Compound & Symmetry & Method & Magnitude of the Zr quadrupole coupling constant [MHz] & Maximum zirconium nuclear quadrupole resonance (NQR) frequency [MHz] & V_zz at the Co nucleus [×10²¹ V/m²] & Electric field gradient asymmetry η at the cobalt nucleus & Magnitude of the Co quadrupole coupling constant [MHz] & Maximum cobalt nuclear quadrupole resonance (NQR) frequency [MHz] \\
\hline
intermetallic MgZrCo2 & P4/mmm & DFT-r2SCAN & 20.4 & 6.13 & -1.21 & 0.00 & 12.3 & 2.63 \\